According to DFT (r2SCAN), ordered In0.2Al0.8As0.2P0.2Sb0.6 (space group P1) (P1 chemical order, 60% hetero-pairs) has a formation energy of -0.4 eV per atom. According to hybrid DFT (HSE06), In2NbVO8 (indium niobium vanadium oxide) (space group I-4) has a formation energy of -2.2 eV per atom. According to DFT (r2SCAN), intermetallic Y2In5Sn (space group Pbam) has a formation energy of -0.5 eV per atom. At the DFT (r2SCAN) level, Cs2Th2O5 (cesium thorium oxide) (space group C2/m) shows a formation energy of -3.1 eV per atom.